First-principles data

compound & method & remark & result \\
\hline
film of Li(110) [Im-3m] on IrO2(110) [P4_2/mnm], coincidence cell 2 & r2SCAN+rVV10 & - & work of separation 3.65 J m⁻²; shortest nearest-neighbour distance across the interface 1.80 angstrom; work function of the film minus that of the substrate -2.71 eV \\
film of SmSI(0001) [R-3m] on MgSe(100) [Fm-3m] & r2SCAN+rVV10 & - & work of separation 0.24 J m⁻²; shortest nearest-neighbour distance across the interface 3.54 angstrom; interface dipole potential -0.40 eV \\
TiN(001) on LaPO4(010) (monazite structure) & r2SCAN+rVV10 & this method failed a lab check: a work of adhesion's change between two substrates & work of separation 0.66 J m⁻²; adhesion work (no more than twice the surface energy of the metal) 0.66 J m⁻²; Young–Dupré contact angle 129 ° \\
film of Pd5B2(201) [C2/c] on ZnSnO3(11-20) [R3c] & r2SCAN+rVV10 & this method failed a lab check: work of separation & work of separation 2.25 J m⁻² \\